At the DFT (r2SCAN) level, Zr3InN (Cmcm) shows an absolute value of the nuclear quadrupole coupling constant of nitrogen of 0.302 MHz and a position of the highest-frequency peak in the nitrogen NQR spectrum of 0.274 MHz.
According to r²SCAN+U, orthorhombic CaVO3 has an absolute value of the nuclear quadrupole coupling constant of vanadium of 5.04 MHz and a position of the highest-frequency peak in the vanadium NQR spectrum of 0.966 MHz.